Computed values

Task: estimate the r²SCAN+rVV10 result for K2SrSnCl6 [R3].
Answer: conduction-band density-of-states effective mass 2.3 m₀, N_c at room temperature 8.9e+19 cm^-3, energy difference between the first and second conduction bands 0.35 eV, hole effective mass 3.0 m₀, effective hole mass for density of states calculations 3.0 m₀ and effective density of states in the valence band at room temperature 1.3e+20 cm^-3